2H-copper aluminum oxide, interstitial Al | r2SCAN with HSE06 band edges | (+2/+3) triple donor level above the valence band 1.28 eV | (+2/+3) triple donor level below the conduction band 2.21 eV | (+1/+2) double donor level above the valence band 1.74 eV | (+1/+2) double donor level below the conduction band 1.75 eV | (0/+1) donor level above the valence band 2.65 eV | (0/+1) donor level below the conduction band 0.85 eV
magnesium selenate (MgSeO4) (space group Pnma), S replacing O, 4c site (0.12, 0.25, 0.79) | r2SCAN with HSE06 band edges (remark: further charges may be stable) | (0/+1) donor level above the valence band 2.05 eV | (0/+1) donor level below the conduction band 3.58 eV
CuBaSeF (space group P4/nmm), interstitial H atom | HSE06 hybrid DFT (remark: further charges may be stable) | (−1/+1) transition level above the valence band 1.16 eV | (−1/+1) transition level below the conduction band 1.38 eV
InZnGeAs3 (space group Cm), Sb replacing Ge | HSE06 hybrid DFT | (0/+1) donor level above the valence band 0.30 eV | (0/+1) donor level below the conduction band 0.00 eV
zinc-blende InP (space group F-43m), Zn on In's site next to a vacancy of In | HSE06 hybrid DFT (remark: Zn_In–v_In(0) can rearrange into a lower defect; the host may rearrange around Zn_In–v_In(0); Zn_In–v_In can rearrange into a lower defect) | (−3/0) transition level above the valence band 1.22 eV | (−3/0) transition level below the conduction band 0.13 eV
scandium(III) sulfide (Sc2S3) (space group C2/m), Mg replacing Sc, Wyckoff position 2d (0, 0.5, 0.5) | r2SCAN with HSE06 band edges | (−1/0) acceptor level above the valence band 0.02 eV | (−1/0) acceptor level below the conduction band 1.90 eV
chalcopyrite magnesium silicon arsenide, interstitial As | HSE06 hybrid DFT | (+1/+2) double donor level above the valence band 0.21 eV | (+1/+2) double donor level below the conduction band 1.60 eV | (0/+1) donor level above the valence band 0.88 eV | (0/+1) donor level below the conduction band 0.93 eV | (−1/0) acceptor level above the valence band 1.00 eV | (−1/0) acceptor level below the conduction band 0.81 eV
AuCuSe4 (space group P21/m), Cl replacing Se, reduced coordinates (0.65, 0.25, 0.07), position 2e | DD-RSH-CAM (remark: further charges may be stable) | (0/+1) donor level above the valence band 0.38 eV | (0/+1) donor level below the conduction band 0.02 eV
orthorhombic barium metaniobate (space group C2221), O-site vacancy, 8c site (-0.0, 0.16, 0.61) | r2SCAN with HSE06 band edges (remark: further charges may be stable; The perfect crystal gains by a distortion that a defect or a carrier set off in another calculation, so it is probably unstable at 0 K, and these numbers are for the undistorted form) | (+1/+2) double donor level above the valence band 3.96 eV | (+1/+2) double donor level below the conduction band 0.49 eV
AlGaCu2O4 (space group P-3m1), N replacing O, 2d position, fractional coordinates 1/3, 2/3, 0.09 | DD-RSH-CAM (remark: further charges may be stable) | (−1/0) acceptor level above the valence band 1.92 eV | (−1/0) acceptor level below the conduction band 1.77 eV
Sr4Bi2O9 (space group P21/c), Sr on Bi's site, site 2b at 0.5 0 0 | r2SCAN with HSE06 band edges (remark: further charges may be stable) | (−3/−1) transition level above the valence band 1.23 eV | (−3/−1) transition level below the conduction band 1.13 eV
Y4Si2O7S3 (space group I41/amd), Cr replacing Y, 16g site at (0.17, 0.42, 0.88) | r2SCAN with HSE06 band edges | (0/+1) donor level above the valence band 0.67 eV | (0/+1) donor level below the conduction band 2.87 eV | (−1/0) acceptor level above the valence band 1.84 eV | (−1/0) acceptor level below the conduction band 1.69 eV | (−2/−1) double acceptor level above the valence band 3.43 eV | (−2/−1) double acceptor level below the conduction band 0.10 eV
gallium nitride (GaN), interstitial Ta atom | r2SCAN with HSE06 band edges | (+2/+3) triple donor level above the valence band 2.35 eV | (+2/+3) triple donor level below the conduction band 0.85 eV
NbBaSbO6 (space group P-31c), Nb-site vacancy | r2SCAN with HSE06 band edges | (−1/0) acceptor level above the valence band 2.30 eV | (−1/0) acceptor level below the conduction band 1.91 eV | (−2/−1) double acceptor level above the valence band 3.08 eV | (−2/−1) double acceptor level below the conduction band 1.12 eV | (−3/−2) triple acceptor level above the valence band 3.14 eV | (−3/−2) triple acceptor level below the conduction band 1.06 eV
ordered GeSe0.75S0.25 (space group P-1), La replacing Ge, on the 2i (0.24, 0.87, 0.38) site | r2SCAN+rVV10 with HSE06 band edges (remark: further charges may be stable) | (0/+1) donor level above the valence band 1.44 eV | (0/+1) donor level below the conduction band 0.01 eV
c-indium oxide, Mo replacing In | HSE06 hybrid DFT | (+2/+3) triple donor level above the valence band 1.62 eV | (+2/+3) triple donor level below the conduction band 0.99 eV | (+1/+2) double donor level above the valence band 2.31 eV | (+1/+2) double donor level below the conduction band 0.29 eV